Simulation summary

* Cs4O5Sb2 [Cm], p-type carriers: HSE06 + spin-orbit coupling Seebeck coefficient at 300 K (doping 1e+18 per cm³) 625 μV/K, Seebeck coefficient at 300 K (doping 1e+19 per cm³) 428 μV/K, Seebeck coefficient at 300 K (doping 1e+20 per cm³) 245 μV/K, Seebeck coefficient at 300 K (doping 1e+21 per cm³) 96 μV/K
* R-3m BaSiF6(11-20) on P-3m1 Mg3Sb2(0001): r2SCAN+rVV10 with HSE06 band edges valence offset (film less substrate) -7.21 eV, conduction offset (film less substrate) 2.59 eV
* CuTaSe3 [Pnma]: r2SCAN mean Bader basin volume (Cu) 13.8 Å³, mean Bader basin volume (Ta) 13.4 Å³, mean Bader basin volume (Se) 28.4 Å³
* D022 ZrAl3 [I4/mmm]: r2SCAN colour CIELAB (L*) 76, colour CIELAB (a*) -4, colour CIELAB (b*) -3, colour CIELAB (C*) 5
* ordered ZnSe0.2S0.8 [I-4m2]: r2SCAN energy above hull 6 meV/atom, cohesive energy 3.12 eV/atom, density 4.40 g/cm³
* Sm3TaO7 [Cmcm]: HSE06 (remark: 4f levels left out) calculated least direct gap 5.43 eV
* ErNaO2 [C2/c], Er-site Cr, site multiplicity 4, Wyckoff letter e, coordinates 0 0.31 0.25: r2SCAN with HSE06 band edges (remark: 4f levels left out) transition level above valence band (0/-1) 4.53 eV, transition level below conduction band (0/-1) 1.34 eV, transition level above valence band (-1/-2) 5.72 eV, transition level below conduction band (-1/-2) 0.15 eV
* Ba2Cr3O7Y [Pmmm], at T = 600 K: r2SCAN+U lattice thermal conductivity within one 100 nm grain (a) 2.6 W/(m K), lattice thermal conductivity within one 100 nm grain (b) 3.0 W/(m K), lattice thermal conductivity within one 100 nm grain (c) 2.2 W/(m K)
* SrLaON [Pmma]: r2SCAN vibrational free energy (50 K) 42 meV/atom, vibrational free energy (100 K) 40 meV/atom, vibrational free energy (200 K) 25 meV/atom, vibrational free energy (298 K) 0.0 meV/atom, vibrational free energy (600 K) -116 meV/atom, vibrational free energy (1000 K) -328 meV/atom
* LiPtAsO5 [C2/c]: r2SCAN shear modulus 43 GPa, Young's modulus 112 GPa
* Ca2Sn(100)/SrSe(100) interface: r2SCAN+rVV10 with HSE06 band edges valence offset (film less substrate) 2.75 eV, conduction offset (film less substrate) 0.186 eV
* ZrCoGe3 [Cmmm]: r2SCAN states at the Fermi level per eV per atom of its element (Zr 4d) 0.52, states at the Fermi level per eV per atom of its element (Co 3d) 0.51, states at the Fermi level per eV per atom of its element (Ge 4s) 0.020, states at the Fermi level per eV per atom of its element (Ge 4p) 0.12
* melt-quenched amorphous O66.67Ti33.33, Ti-site Cd, averaged over sites: HSE06 (remark: this method failed its lab check; a learned potential made the glass) transition level above valence band (0/-2) 1.89 eV, transition level below conduction band (0/-2) 2.35 eV
* SrBi2Ta2O9 [Cmc21]: r2SCAN+rVV10 and r2SCAN electron Frohlich coupling 3.33, electron polaron binding 230 meV, mean longitudinal polar phonon 66 meV
* junction between Ge0.875Sn0.125 and Si0.375Ge0.625 grown on Ge(001): HSE06 + spin-orbit coupling hole barrier from the first layer into the second 0.473 eV, calculated second layer's gap 0.719 eV
* La12Co6Al [Im-3]: r2SCAN+DMFT at 600 K with a fixed double counting, paramagnetic paramagnet's gap by DMFT 0.0 eV, mass enhancement by DMFT 1.16, electronic heat capacity coefficient γ by DMFT, per formula unit 36.3 mJ/(mol K²), largest instantaneous local moment along one axis by DMFT 1.40 μB, paramagnet's largest lasting local moment along one axis by DMFT 0.14 μB